DFT results

Crystal, Space group, Theory, Result
cubic TiHfBa2O6, Fm-3m, HSE06 hybrid DFT, unit cell volume 540.4 Å³; number of atoms in the cell 40; volume per atom 13.51 Å³
Al2SnSe4, Cccm, r²SCAN+rVV10, volume of the conventional unit cell (Z = 4) 710.9 Å³
monoclinic BiSb3SeTe5, Pm, r²SCAN+D3(BJ), volume of the conventional unit cell 324.3 Å³; number of atoms in the cell 10; volume per atom 32.43 Å³
BaSrZr2O6, P4/mmm, rSCAN, unit cell volume (10 atoms) 145.3 Å³; volume per atom 14.53 Å³
hexagonal AuAgCs2Te2, P-6m2, LAK, unit cell volume (6 atoms) 235.9 Å³; volume per atom 39.32 Å³
Sc3AuIn2Al3, P-62m, DFT (PBEsol), volume of the unit cell (Z = 1) 175.0 Å³
CsCdSb, P4/nmm, r2SCAN meta-GGA, unit cell volume (6 atoms) 222.8 Å³
hexagonal TiO2, P6222, CHGNet 0.3.0 (machine-learned potential), unit cell volume (Z = 3) 182.2 Å³
NbCo3, P63mc, HSE06+D3, unit cell volume (Z = 6) 302.4 Å³
Sc2MnSi3, P63/mmc, r2SCAN meta-GGA, conventional cell volume (12 atoms) 181.0 Å³; volume per atom 15.08 Å³
ScPt2In2, P63/mmc, r2SCAN meta-GGA, unit cell volume (10 atoms) 214.0 Å³
InB2N3, C2/m, DFT-LDA, cell volume (24 atoms) 245.8 Å³; volume per atom 10.24 Å³
Zn3Al2Te6, P31m, HSEsol, conventional cell volume (Z = 1) 325.7 Å³
cubic K4IF3, Pm-3m, DFT (PBEsol), unit cell volume (8 atoms) 224.9 Å³
tetragonal TiSnGe2Te2, P4mm, TM, volume of the conventional unit cell (6 atoms) 129.8 Å³
ZrTiSi, P-62m, DFT (PBEsol), unit-cell volume 154.5 Å³; number of formula units Z 3